Simulation summary

amorphous Si₀.₇₄Mg₀.₂P₀.₀₆O₁.₈₃ by r2SCAN+rVV10 (remark: a learned potential made the glass; the cells have voids) → harmonic heat capacity (100 K) 0.275 J/(g K), harmonic heat capacity (150 K) 0.432 J/(g K), harmonic heat capacity (200 K) 0.563 J/(g K), harmonic heat capacity (250 K) 0.670 J/(g K), harmonic heat capacity (300 K) 0.760 J/(g K), harmonic heat capacity (400 K) 0.895 J/(g K)
Si₀.₉B₀.₁O₁.₉₅/SiGe stack by r²SCAN (remark: a learned potential made the glass; this method failed its lab check) → insulator density 2.232 g/cm³, insulator's optical permittivity 2.149
CoAl₂TeO₈ (No. 65) by r2SCAN+U → electron mass (along a) 1.5 m_e, electron mass (along b) 3.3 m_e, electron mass (along c) 14 m_e
V₂FeRh (No. 123) by r²SCAN → electrons per atom (filled shells, V 3d) 3.9, band centre from the Fermi level (filled shells, V 3d) -2.33 eV, electrons per atom (filled shells, Fe 3d) 6.7, band centre from the Fermi level (filled shells, Fe 3d) -3.09 eV, electrons per atom (filled shells, Rh 4d) 8.3, band centre from the Fermi level (filled shells, Rh 4d) -3.51 eV
Sr₆BiFe(BO₃)₆ (No. 148) by r2SCAN+U → net magnetic moment 0.16 μB/atom
LaTe₂ (No. 129) by r2SCAN + SOC (remark: The undoped crystal's own electrons and holes change the coefficient by 10 μV/K or more up to 10²⁰ per cm³ at 300 K, up to 10²¹ at 600 K and up to 10²¹ at 900 K, and the second set's often at heavier doping and lower temperature too. Those values hang on the overlap, and on giving electrons and holes the same relaxation time. r2SCAN can close a real gap) → undoped conductivity over relaxation time (300 K) 410 ×10¹⁸ per Ω m s, undoped conductivity over relaxation time (600 K) 410 ×10¹⁸ per Ω m s, undoped conductivity over relaxation time (900 K) 410 ×10¹⁸ per Ω m s
Sc₆Pt₅Al (No. 10) by r²SCAN (remark: metallic, and in good metals electrons carry most of the heat) → bulk over shear modulus 3.48, longitudinal sound speed 4.26 km/s, transverse sound speed 1.94 km/s, mean sound speed 2.19 km/s, Debye temperature 249 K, minimum lattice thermal conductivity 0.66 W/(m K)
YNbB4 (P6/mmm) by r²SCAN → phonon-limited resistivity at 300 K along the best direction in r2SCAN, with any correction for spin-orbit coupling 18.13 μΩ cm
Fm-3m Au(111) on P4/mbm RbAlF4(001) by r2SCAN+rVV10 with HSE06 band edges (remark: this method failed a lab check: a barrier's change between two metals on one substrate) → electron barrier 7.14 eV, hole barrier 2.52 eV
ordered Cs₁.₅Rb₀.₅KSb (No. 156), Ca-on-K substitution (site 1 of 2), 1 in every 8 substituted by PBEsol (remark: doubtful: the moment doesn't fit the electron count, so bands are partly filled on this k-mesh) → net spin moment of the cell 0.750 μB, largest spin moment on one atom 0.097 μB
FePt₅ (No. 189) by MEAM (force field) (remark: without LO-TO splitting) → highest zone-center phonon frequency 202 cm-1
NiPdSi₂ (No. 26) by r²SCAN → unscreened plasma energy of free electrons 5.13 eV, least unscreened plasma energy over polarisations 4.27 eV, lowest plasmon 20.20 eV, sunlight absorbed by an opaque piece 45 %, daylight through a 10 nm film 24 %, width of hyperbolic range 0.00 eV